Formula  Symmetry  Functional  Result
MgZrCuAg  F-43m  PET-OMAD-S (machine-learned potential)  cell volume V (16 atoms) 274.8 Å³; volume per atom 17.17 Å³
1T-platinum ditelluride  -  optB86b-vdW  cell volume V (Z = 1) 75.09 Å³; volume per atom 25.03 Å³
BeZnO2  P3m1  PET-OMAD-S+D3(BJ) (machine-learned potential)  cell volume V (Z = 1) 36.19 Å³
MnIr2  C2/m  r²SCAN  cell volume V (12 atoms) 168.0 Å³
CsCl-type LaAg  -  SCAN  cell volume V (2 atoms) 54.59 Å³; volume per atom 27.29 Å³
Na4HgSb2  R-3m  GGA-PBEsol  cell volume V (hexagonal axes, 21 atoms) 699.8 Å³; volume per atom 33.32 Å³
Ta2MoC3  I4/mmm  r²SCAN  cell volume V 130.7 Å³; number of formula units Z 2
potassium peroxide  P6_3/mmc  PET-OMAD-S (machine-learned potential)  cell volume V (8 atoms) 141.1 Å³; volume per atom 17.64 Å³